Computed values

[PBEsol+DMFT] intermetallic Ti₄Pd (I4/mmm, no. 139): electronic heat capacity coefficient γ = 21.215 mJ/(mol K²)
[PBEsol+DMFT] Ti₅Si (titanium silicide) (R32, no. 155), at a pressure of 5 GPa: electronic heat capacity coefficient γ = 13.338 mJ/(mol K²)
[r2SCAN] CaNi2Sn2 (P4/nmm): energy above hull = 20 meV/atom, cohesive energy = 3.98 eV/atom, states at Fermi level = 0.53 per eV per atom, unenhanced Sommerfeld coefficient = 6.25 mJ/(mol K²), density = 6.66 g/cm³, formation energy with spin-orbit coupling = -0.394 eV/atom
[r2SCAN] Ca₂Pt₆GaB (calcium platinum gallium boride) (R3̄m, no. 166): energy above hull = 45 meV/atom, cohesive energy = 5.55 eV/atom, states at Fermi level = 0.38 per eV per atom, unenhanced Sommerfeld coefficient = 8.9 mJ/(mol K²), density = 12.51 g/cm³, formation energy with spin-orbit coupling = -0.782 eV/atom
[PBEsol] Ti₂Pt₂SnSi (titanium platinum tin silicide) (P4̄m2, no. 115): mean linear thermal expansion coefficient at 300 K = 6.893 10⁻⁶/K, mean Grüneisen parameter at 300 K = 1.617, heat capacity at constant pressure at 300 K = 138.60 J/(mol K), entropy at 298.15 K = 177.78 J/(mol K)
[PBEsol+DMFT] intermetallic Mg₂Ru₂Sn, (100) surface slab, approximately 10 Å thick, indexed in the unit cell of the ordered structure: electronic heat capacity coefficient γ = 23.620 mJ/(mol K²)
[PBEsol+DMFT] intermetallic RuCo₂Rh₆ (Immm, no. 71): electronic heat capacity coefficient γ = 36.900 mJ/(mol K²)
[PBEsol+DMFT] CoPdAu2Sn4 (C2/m), -2.4% biaxial strain in the (100) plane, other dimensions held: electronic heat capacity coefficient γ = 11.016 mJ/(mol K²)
[r2SCAN] intermetallic Ni₃Cu₁₃ (Amm2, no. 38): energy above hull = 27 meV/atom, cohesive energy = 4.01 eV/atom, states at Fermi level = 0.45 per eV per atom, unenhanced Sommerfeld coefficient = 17.1 mJ/(mol K²), density = 9.27 g/cm³
[r2SCAN] Pt₂ZnSi₂ (platinum zinc silicide) (C2/m, no. 12): energy above hull = 51 meV/atom, cohesive energy = 4.97 eV/atom, states at Fermi level = 0.27 per eV per atom, unenhanced Sommerfeld coefficient = 3.15 mJ/(mol K²), density = 10.59 g/cm³, formation energy with spin-orbit coupling = -0.522 eV/atom
[r2SCAN] ZrSi2 (P6222): energy above hull = 169 meV/atom, cohesive energy = 5.50 eV/atom, states at Fermi level = 0.40 per eV per atom, unenhanced Sommerfeld coefficient = 2.79 mJ/(mol K²), density = 4.91 g/cm³; vs experiment: ZrSi2 (Cmcm): density = 4.9 g/cm³ (300 K)
[PBEsol+DMFT] Cu₂SiS₄ (I4̄2m, no. 121): electronic heat capacity coefficient γ = 15.036 mJ/(mol K²)
[PBEsol+DMFT] L12 TiCo3 (Pm-3m): electronic heat capacity coefficient γ = 22.636 mJ/(mol K²)
[r2SCAN] B1 GdN: energy above hull = 0.0 meV/atom, cohesive energy = 6.18 eV/atom, states at Fermi level = 0.03 per eV per atom, unenhanced Sommerfeld coefficient = 0.14 mJ/(mol K²), density = 9.24 g/cm³; vs experiment: density = 9.1 g/cm³ (NaCl type)
[PBEsol+DMFT] intermetallic TiCo (Pm3̄m, no. 221): electronic heat capacity coefficient γ = 9.694 mJ/(mol K²)
[r2SCAN] Sr₂Ge (strontium germanide) (P6₃/mmc, no. 194): energy above hull = 84 meV/atom, cohesive energy = 3.06 eV/atom, states at Fermi level = 0.04 per eV per atom, unenhanced Sommerfeld coefficient = 0.30 mJ/(mol K²), density = 4.27 g/cm³
[PBEsol+DMFT] intermetallic MgNiPtZn (F4̄3m, no. 216), at the lattice parameters of MgIrPtZn: electronic heat capacity coefficient γ = 6.132 mJ/(mol K²)
[r2SCAN] YCoSi (yttrium cobalt silicide) (Pnma, no. 62): cohesive energy = 5.17 eV/atom, states at Fermi level = 0.70 per eV per atom, unenhanced Sommerfeld coefficient = 4.92 mJ/(mol K²), density = 5.80 g/cm³
[PBEsol+DMFT] CrFe3S4 (P-43m): electronic heat capacity coefficient γ = 44.808 mJ/(mol K²)
[r2SCAN] intermetallic RuPd₂Pt (P4mm, no. 99): energy above hull = 62 meV/atom, cohesive energy = 5.01 eV/atom, states at Fermi level = 1.14 per eV per atom, unenhanced Sommerfeld coefficient = 10.76 mJ/(mol K²), density = 14.45 g/cm³, formation energy with spin-orbit coupling = 0.037 eV/atom
[r²SCAN+rVV10] Ba₂GaSe₄ (barium gallium selenide) (P2₁/m, no. 11): energy above hull = 35 meV/atom, cohesive energy = 4.27 eV/atom, states at Fermi level = 0.07 per eV per atom, unenhanced Sommerfeld coefficient = 1.19 mJ/(mol K²), density = 5.27 g/cm³
[r²SCAN+U] Cu₂FeAlO₄ (copper iron aluminum oxide) (P3̄m1, no. 164): isochoric heat capacity (50 K) = 25.6 J/(mol K), isochoric heat capacity (100 K) = 59.2 J/(mol K), isochoric heat capacity (200 K) = 116.8 J/(mol K), isochoric heat capacity (298 K) = 149.6 J/(mol K), isochoric heat capacity (600 K) = 184.0 J/(mol K), isochoric heat capacity (1000 K) = 193.6 J/(mol K)
[PBEsol+DMFT] intermetallic Co₂Pt₂NiAl (C2/m, no. 12), uniaxial [001] strain of -3%: electronic heat capacity coefficient γ = 57.114 mJ/(mol K²)
[r²SCAN+U] Sr5Ca3MnFe7O24 (Cm): energy above hull = 19 meV/atom, states at Fermi level = 0.10 per eV per atom, unenhanced Sommerfeld coefficient = 9.2 mJ/(mol K²), density = 5.17 g/cm³
[PBEsol+DMFT] intermetallic WNi₄ (I4/m, no. 87): electronic heat capacity coefficient γ = 13.560 mJ/(mol K²)
[r2SCAN] intermetallic Zr₂RhCu (Amm2, no. 38): energy above hull = 23 meV/atom, cohesive energy = 5.69 eV/atom, states at Fermi level = 0.84 per eV per atom, unenhanced Sommerfeld coefficient = 7.92 mJ/(mol K²), density = 8.07 g/cm³
[PBEsol+DMFT] Ni4In2SnSb (Pm): electronic heat capacity coefficient γ = 9.520 mJ/(mol K²)
[r2SCAN] Ti2Be17 (P63/mmc): energy above hull = 0.0 meV/atom, cohesive energy = 4.10 eV/atom, states at Fermi level = 0.17 per eV per atom, unenhanced Sommerfeld coefficient = 7.8 mJ/(mol K²), density = 2.48 g/cm³; vs experiment: Ti2Be17 (rhombohedral, R-3m): density = 2.46 g/cm³ (X-ray density)
[PBEsol+DMFT] intermetallic Nb₃In (Cmmm, no. 65): electronic heat capacity coefficient γ = 10.160 mJ/(mol K²)
[r2SCAN] intermetallic WPd₉Cu₂ (P4/mmm, no. 123): energy above hull = 54 meV/atom, cohesive energy = 4.45 eV/atom, states at Fermi level = 0.87 per eV per atom, unenhanced Sommerfeld coefficient = 24.6 mJ/(mol K²), density = 12.17 g/cm³, formation energy with spin-orbit coupling = -0.056 eV/atom
[PBEsol+DMFT] intermetallic TiTaRu₂Al₄ (P4mm, no. 99): electronic heat capacity coefficient γ = 13.288 mJ/(mol K²)
[PBEsol] intermetallic Mo₃Cr (Pm3̄n, no. 223): lowest optical phonon at the zone centre (negative if imaginary) = 132.8 cm⁻¹, mean linear thermal expansion coefficient at 300 K = 5.181 10⁻⁶/K, mean Grüneisen parameter at 300 K = 1.590, heat capacity at constant pressure at 300 K = 94.88 J/(mol K), entropy at 298.15 K = 113.48 J/(mol K)